Simulation summary

r²SCAN with spin–orbit coupling gives ZrFeIr (space group Imma) a local orbital moment on Fe for spin quantisation along the a axis of 0.100 Bohr magnetons. r²SCAN with spin–orbit coupling predicts that Co5MoTi4 (space group No. 123) has a Mo orbital moment for magnetization along the c axis of -0.019 Bohr magnetons. r²SCAN with spin–orbit coupling gives Heusler Ni2MnSn (space group Fm-3m) a local orbital moment on Ni for spin quantisation along the a axis of 0.019 Bohr magnetons and a local orbital moment on Mn for spin quantisation along the a axis of 0.013 Bohr magnetons. r²SCAN with spin–orbit coupling predicts that Pd3CoFe2 (space group No. 65) has a local orbital moment on Co for spin quantisation along the a axis of 0.088 Bohr magnetons and a Co orbital moment for magnetization along the b axis of 0.087 Bohr magnetons. r²SCAN with spin–orbit coupling predicts that RuCo3La2As4 (space group No. 115) has a La orbital moment for magnetization along the c axis of -0.001 Bohr magnetons. r²SCAN with spin–orbit coupling gives Mn7SnN2 (space group P4/mmm) a N orbital moment for magnetization along the c axis of -0.002 Bohr magnetons and a local orbital moment on N for spin quantisation along the a axis of 0.001 Bohr magnetons. r²SCAN with spin–orbit coupling predicts that Ir2CrAl (space group I4/mmm) has a local orbital moment on Cr for spin quantisation along the a axis of 0.065 Bohr magnetons. r²SCAN with spin–orbit coupling gives CuCoMnO4 (space group P4122) a Cu orbital moment for magnetization along the c axis of 0.015 Bohr magnetons and a local orbital moment on Cu for spin quantisation along the a axis of 0.016 Bohr magnetons. r²SCAN with spin–orbit coupling gives SnNi9V2 (space group No. 123) a V orbital moment for magnetization along the c axis of -0.010 Bohr magnetons and a local orbital moment on V for spin quantisation along the a axis of -0.006 Bohr magnetons. r²SCAN with spin–orbit coupling predicts that CoPd9Au2 (space group P4/mmm) has a local orbital moment on Co for spin quantisation along the a axis of 0.095 Bohr magnetons. r²SCAN with spin–orbit coupling predicts that GaMnIr2 (space group No. 123) has a Ga orbital moment for magnetization along the b axis of 0.000 Bohr magnetons and a Ga orbital moment for magnetization along the c axis of 0.003 Bohr magnetons. r²SCAN with spin–orbit coupling predicts that MnMg2BiO6 (space group No. 146) has a Bi orbital moment for magnetization along the c axis of 0.004 Bohr magnetons and a local orbital moment on Bi for spin quantisation along the a axis of 0.004 Bohr magnetons. r²SCAN with spin–orbit coupling gives La2CoSb4 (space group P-4m2) a local orbital moment on La for spin quantisation along the a axis of 0.000 Bohr magnetons and a local orbital moment on Co for spin quantisation along the a axis of 0.106 Bohr magnetons. r²SCAN with spin–orbit coupling gives Ga4Mn3AcO12 (space group No. 204) a local orbital moment on Mn for spin quantisation along the a axis of -0.011 Bohr magnetons. r²SCAN with spin–orbit coupling predicts that KNaVSe3 (space group C2/c) has a V orbital moment for magnetization along the b axis of -0.001 Bohr magnetons and an orbital moment of V with magnetisation in the [0.77 0 1] direction of -0.022 Bohr magnetons. r²SCAN with spin–orbit coupling gives GaPdRuMn (space group No. 216) a m_orb(Pd) for M ∥ [1 −1 1] of 0.003 Bohr magnetons, a m_orb(Ru) for M ∥ [110] of 0.014 Bohr magnetons and a m_orb(Pd) for M ∥ [110] of 0.005 Bohr magnetons. r²SCAN with spin–orbit coupling gives VIn3Mg2S8 (space group No. 166) a m_orb(V) for M ∥ [110] of -0.035 Bohr magnetons. r²SCAN with spin–orbit coupling gives Pt2NiV (space group No. 139) a m_orb(V) for M ∥ [110] of 0.008 Bohr magnetons and a m_orb(Ni) for M ∥ [110] of 0.019 Bohr magnetons. r²SCAN with spin–orbit coupling gives Pt6NiV (space group No. 123) a V orbital moment for magnetization along the c axis of 0.077 Bohr magnetons and a local orbital moment on V for spin quantisation along the a axis of 0.076 Bohr magnetons. r²SCAN with spin–orbit coupling gives MnTiB3 (space group No. 63) a Ti orbital moment for magnetization along the c axis of -0.003 Bohr magnetons and a local orbital moment on Ti for spin quantisation along the a axis of -0.004 Bohr magnetons. r²SCAN with spin–orbit coupling gives MnRh2Cu (space group P4/mmm) a local orbital moment on Cu for spin quantisation along the a axis of 0.005 Bohr magnetons.